Simulation summary

TiCu₂Ag₂S₄ [No. 121] | r²SCAN | maximum longitudinal piezoelectric stress coefficient: 0.26 C/m2 | highest longitudinal piezoelectric charge constant d: 7.9 pC/N | largest piezoelectric shear constant d: 19.7 pC/N | magnitude of the hydrostatic piezoelectric strain constant: 0.0 pC/N | max. longitudinal piezo voltage constant g: 97.0 mV m/N | max. thickness-mode k²: 0.9 %
BiCaO₃ [No. 146] | r²SCAN | maximum longitudinal piezoelectric stress coefficient: 0.72 C/m2 | highest longitudinal piezoelectric charge constant d: 7.0 pC/N | largest piezoelectric shear constant d: 14.3 pC/N | magnitude of the hydrostatic piezoelectric strain constant: 5.7 pC/N | max. longitudinal piezo voltage constant g: 35.2 mV m/N | max. thickness-mode k²: 2.6 %
Sn₃GeSe₄ [No. 6] | r²SCAN+rVV10 and r²SCAN | maximum longitudinal piezoelectric stress coefficient: 0.41 C/m2 | highest longitudinal piezoelectric charge constant d: 14.0 pC/N | largest piezoelectric shear constant d: 18.2 pC/N | magnitude of the hydrostatic piezoelectric strain constant: 10.4 pC/N | max. longitudinal piezo voltage constant g: 62.9 mV m/N | max. thickness-mode k²: 1.4 %
FeW₃P₆O₂₄ [No. 1] | r²SCAN+U and HSE06 | maximum longitudinal piezoelectric stress coefficient: 0.22 C/m2 | highest longitudinal piezoelectric charge constant d: 2.8 pC/N | largest piezoelectric shear constant d: 6.2 pC/N | magnitude of the hydrostatic piezoelectric strain constant: 2.3 pC/N | max. longitudinal piezo voltage constant g: 34.3 mV m/N | max. thickness-mode k²: 0.5 %